Crystal  Symmetry  Functional  Result
rhombohedral MgBe4Te4S  R3m, #160  r2SCAN+rVV10  unit-cell volume (hexagonal axes, 30 atoms) 675.3 Å³; volume per atom 22.51 Å³
orthorhombic CaZn2PBi  Pmmm, #47  PET-MAD-S 1.6 (machine-learned potential)  cell volume 116.8 Å³; number of atoms in the cell 5